DFT results

formula, space group, system, method, remark, result
ZrPtSi, Pnma, electrons, r2SCAN with spin–orbit coupling, "The undoped crystal's own electrons and holes change the coefficient by 10 μV/K or more up to 10²⁰ per cm³ at 300 K, up to 10²⁰ at 600 K and up to 10²¹ at 900 K, and the second set's often at heavier doping and lower temperature too. Those values hang on the overlap, and on giving electrons and holes the same relaxation time. HSE06 gives these bands no gap", highest power factor over relaxation time (300 K) 3.3 ×10¹⁰ W/(m K² s); highest power factor over relaxation time (600 K) 13 ×10¹⁰ W/(m K² s); highest power factor over relaxation time (900 K) 19 ×10¹⁰ W/(m K² s)
double perovskite Ca2MgO6Te, -, mobile holes (h⁺), HSE06 with spin–orbit coupling, -, highest power factor over relaxation time (300 K) 14 ×10¹⁰ W/(m K² s); highest power factor over relaxation time (600 K) 17 ×10¹⁰ W/(m K² s); highest power factor over relaxation time (900 K) 18 ×10¹⁰ W/(m K² s)
Ag2GeMgS4, I-4, mobile holes (h⁺), HSE06 with spin–orbit coupling, -, highest power factor over relaxation time (300 K) 28 ×10¹⁰ W/(m K² s); highest power factor over relaxation time (600 K) 41 ×10¹⁰ W/(m K² s); highest power factor over relaxation time (900 K) 45 ×10¹⁰ W/(m K² s)
F6OSr4, P4_2/nmc, mobile holes (h⁺), HSE06 with spin–orbit coupling, "The holes are so heavy that they may hop rather than move in bands, which the calculation assumes", highest power factor over relaxation time (300 K) 2.0 ×10¹⁰ W/(m K² s); highest power factor over relaxation time (600 K) 1.1 ×10¹⁰ W/(m K² s)
GeIn2S4, C2/m, mobile holes (h⁺), HSE06 with spin–orbit coupling, -, highest power factor over relaxation time (300 K) 16 ×10¹⁰ W/(m K² s); highest power factor over relaxation time (600 K) 40 ×10¹⁰ W/(m K² s); highest power factor over relaxation time (900 K) 65 ×10¹⁰ W/(m K² s)
Al2C3N6, R-3c, mobile holes (h⁺), r2SCAN with spin–orbit coupling, -, highest power factor over relaxation time (300 K) 26 ×10¹⁰ W/(m K² s); highest power factor over relaxation time (600 K) 54 ×10¹⁰ W/(m K² s); highest power factor over relaxation time (900 K) 67 ×10¹⁰ W/(m K² s)
GaNbO4 (gallium niobium oxide), I-4, n-type carriers, HSE06 with spin–orbit coupling, -, highest power factor over relaxation time (600 K) 18 ×10¹⁰ W/(m K² s); highest power factor over relaxation time (900 K) 22 ×10¹⁰ W/(m K² s)
chalcopyrite As2SnZn, -, mobile holes (h⁺), r2SCAN with spin–orbit coupling, "The undoped crystal's own electrons and holes change the coefficient by 10 μV/K or more up to 10¹⁸ per cm³ at 600 K and up to 10¹⁹ at 900 K, and the second set's often at heavier doping and lower temperature too. Those values, of which some even have their sign reversed, hang on the gap, and on giving electrons and holes the same relaxation time. r2SCAN usually makes a gap too narrow. HSE06 gives these bands a gap of 0.71 eV", "highest power factor over relaxation time (with a coefficient of at least 100 microvolt per K, 300 K) 6.1 ×10¹⁰ W/(m K² s); highest power factor over relaxation time (with a coefficient of at least 100 microvolt per K, 600 K) 28 ×10¹⁰ W/(m K² s)"